Calculated properties

BiNbO3(O2) (P21/m) was studied in r2SCAN+rVV10, where its cell volume V (Z = 2) equals 177.0 Å³ and its volume per atom equals 12.64 Å³. Within HSE06 hybrid DFT, orthorhombic SnWO4 is found to have a conventional cell volume of 332.9 Å³, a number of atoms in the cell of 24 and a volume per atom of 13.87 Å³. PdS (P4_2/mmc, tetragonal) was studied in DFT-LDA, where its unit cell volume equals 71.64 Å³ and its number of atoms in the cell equals 4. Within MACE-MPA-0 (machine-learned potential), Ca2ScAgS4 (P2/m, monoclinic) is found to have a unit cell volume (Z = 1) of 170.6 Å³.